PBEsol+DMFT run on ReMo2Se4Te2 (space group #156) finished: Sommerfeld coefficient γ = 11.475 mJ/(mol K²)
r2SCAN meta-GGA run on MoCrFe4 (space group F-43m) finished: ΔE_hull = 203 meV/atom, atomization energy per atom = 4.43 eV/atom, DOS at the Fermi level = 0.56 per eV per atom, unrenormalized Sommerfeld coefficient γ_0 = 7.92 mJ/(mol K²), crystallographic density D_x = 8.03 g/cm3
r2SCAN meta-GGA run on intermetallic Ti5Ga2Sn (space group #140) finished: ΔE_hull = 42 meV/atom, atomization energy per atom = 4.49 eV/atom, DOS at the Fermi level = 0.66 per eV per atom, unrenormalized Sommerfeld coefficient γ_0 = 12.56 mJ/(mol K²), crystallographic density D_x = 5.91 g/cm3, energy of formation including the spin-orbit interaction = -0.441 eV/atom
r2SCAN meta-GGA run on intermetallic MnFeRu4Ga2 (space group #123) finished: ΔE_hull = 1 meV/atom, atomization energy per atom = 5.13 eV/atom, DOS at the Fermi level = 0.54 per eV per atom, unrenormalized Sommerfeld coefficient γ_0 = 10.24 mJ/(mol K²), crystallographic density D_x = 10.29 g/cm3
PET-OMAD-S (machine-learned potential) run on hafnium oxide (Hf2O) (space group #164) finished: 298.15 K entropy = 94.05 J/(mol K)
harmonic phonons in HSE06 (as a correction to r2SCAN's, with PBEsol+U's Born charges) run on KNdMnWO6 (space group #4) finished: vibrational entropy at 298 K (HSE06) = 223 J/(mol K), C_V (298 K, harmonic, HSE06) = 199 J/(mol K), ω_upper/ω_lower of the lowest phonon gap (HSE06, 1 if none) = 1.03, HSE06 highest zone-center phonon frequency without the non-analytical correction = 851 cm⁻¹, frequency of the most unstable phonon mode in HSE06 (negative, or 0 if all modes are stable) = 0 cm⁻¹, lowest zone-center optical phonon frequency (HSE06, imaginary shown as negative) = 86 cm⁻¹
PBEsol+DMFT run on intermetallic TiPd (space group #123) finished: Sommerfeld coefficient γ = 7.474 mJ/(mol K²)
r2SCAN meta-GGA run on intermetallic La6AgAu (space group #139) finished: ΔE_hull = 7 meV/atom, atomization energy per atom = 4.03 eV/atom, DOS at the Fermi level = 0.92 per eV per atom, unrenormalized Sommerfeld coefficient γ_0 = 17.36 mJ/(mol K²), crystallographic density D_x = 7.19 g/cm3, energy of formation including the spin-orbit interaction = -0.303 eV/atom
PET-OMAD-S (machine-learned potential) run on indium telluride (In2Te5) (space group #87) finished: 298.15 K entropy = 331.45 J/(mol K)
r2SCAN+DMFT at 600 K with a fixed double counting run on titanium chromium antimonide (Ti10CrSb5) (space group #97) finished: minimum of the magnetic-ion character at the VBM and at the CBM (DMFT, 0 if gapless or if the gap is set by a wide band) = 0.00 %, electronic heat capacity coefficient by DMFT = 42.2 mJ/(mol K²)
r2SCAN meta-GGA run on intermetallic HfMnPt6 (space group #123) finished: ΔE_hull = 0.0 meV/atom, atomization energy per atom = 6.30 eV/atom, DOS at the Fermi level = 0.68 per eV per atom, unrenormalized Sommerfeld coefficient γ_0 = 12.72 mJ/(mol K²), crystallographic density D_x = 18.75 g/cm3, energy of formation including the spin-orbit interaction = -0.818 eV/atom
PBEsol+DMFT run on tungsten vanadium chromium nitride (W3VCrN5) (space group #160), constrained to the Nb3VCrN5 lattice finished: Sommerfeld coefficient γ = 12.90 mJ/(mol K²)
r2SCAN+rVV10 run on palladium chromium telluride (PdCr3Te8) (space group #166) finished: ΔE_hull = 43 meV/atom, atomization energy per atom = 3.31 eV/atom, DOS at the Fermi level = 0.39 per eV per atom, unrenormalized Sommerfeld coefficient γ_0 = 11.0 mJ/(mol K²), crystallographic density D_x = 6.68 g/cm3, energy of formation including the spin-orbit interaction = -0.336 eV/atom
PBEsol+DMFT run on intermetallic Ni3Pd (space group #139) finished: Sommerfeld coefficient γ = 104.36 mJ/(mol K²)
r2SCAN meta-GGA run on platinum rhodium germanide (Pt2RhGe) (space group #123) finished: ΔE_hull = 102 meV/atom, atomization energy per atom = 5.45 eV/atom, DOS at the Fermi level = 0.57 per eV per atom, unrenormalized Sommerfeld coefficient γ_0 = 5.40 mJ/(mol K²), crystallographic density D_x = 16.01 g/cm3, energy of formation including the spin-orbit interaction = -0.259 eV/atom
r2SCAN meta-GGA run on Sc4Ir7Si6 (space group Im-3m) finished: ΔE_hull = 0.0 meV/atom, atomization energy per atom = 6.66 eV/atom, DOS at the Fermi level = 0.37 per eV per atom, unrenormalized Sommerfeld coefficient γ_0 = 15.0 mJ/(mol K²), crystallographic density D_x = 10.89 g/cm3, energy of formation including the spin-orbit interaction = -1.114 eV/atom
r2SCAN meta-GGA run on intermetallic NbMoPt4 (space group #47) finished: ΔE_hull = 19 meV/atom, atomization energy per atom = 6.38 eV/atom, DOS at the Fermi level = 0.54 per eV per atom, unrenormalized Sommerfeld coefficient γ_0 = 7.62 mJ/(mol K²), crystallographic density D_x = 17.35 g/cm3, energy of formation including the spin-orbit interaction = -0.560 eV/atom
PBEsol+DMFT run on iron carbide (FeC2) (space group #58), constrained to the FeN2 lattice finished: Sommerfeld coefficient γ = 11.676 mJ/(mol K²)
r2SCAN meta-GGA run on calcium yttrium scandium sulfide (CaY2ScS4) (space group #10) finished: ΔE_hull = 41 meV/atom, atomization energy per atom = 5.51 eV/atom, DOS at the Fermi level = 0.41 per eV per atom, unrenormalized Sommerfeld coefficient γ_0 = 7.76 mJ/(mol K²), crystallographic density D_x = 3.95 g/cm3
r2SCAN meta-GGA run on palladium copper telluride (Pd8CuTe2) (space group #71) finished: ΔE_hull = 28 meV/atom, atomization energy per atom = 3.95 eV/atom, DOS at the Fermi level = 0.38 per eV per atom, unrenormalized Sommerfeld coefficient γ_0 = 9.9 mJ/(mol K²), crystallographic density D_x = 10.72 g/cm3, energy of formation including the spin-orbit interaction = -0.193 eV/atom
r2SCAN meta-GGA run on silver ruthenium tantalum oxide (AgRuTaO6) (space group #149) finished: ΔE_hull = 74 meV/atom, atomization energy per atom = 5.38 eV/atom, DOS at the Fermi level = 0.19 per eV per atom, unrenormalized Sommerfeld coefficient γ_0 = 4.05 mJ/(mol K²), crystallographic density D_x = 7.33 g/cm3, energy of formation including the spin-orbit interaction = -1.580 eV/atom
r2SCAN meta-GGA run on Dion–Jacobson CsBiNb2O7 finished: entropy of lattice vibrations at 50 K = 35 J/(mol K), entropy of lattice vibrations at 100 K = 92 J/(mol K), entropy of lattice vibrations at 200 K = 196 J/(mol K), entropy of lattice vibrations at 298 K = 276 J/(mol K), entropy of lattice vibrations at 600 K = 444 J/(mol K), entropy of lattice vibrations at 1000 K = 579 J/(mol K)
r2SCAN meta-GGA run on intermetallic Zr6Co2Al (space group #71) finished: ΔE_hull = 95 meV/atom, atomization energy per atom = 5.43 eV/atom, DOS at the Fermi level = 0.87 per eV per atom, unrenormalized Sommerfeld coefficient γ_0 = 18.36 mJ/(mol K²), crystallographic density D_x = 6.49 g/cm3
r2SCAN meta-GGA run on gold silicide (Au13Si2) (space group #2) finished: ΔE_hull = 62 meV/atom, atomization energy per atom = 3.54 eV/atom, DOS at the Fermi level = 0.33 per eV per atom, unrenormalized Sommerfeld coefficient γ_0 = 11.9 mJ/(mol K²), crystallographic density D_x = 16.02 g/cm3, energy of formation including the spin-orbit interaction = 0.047 eV/atom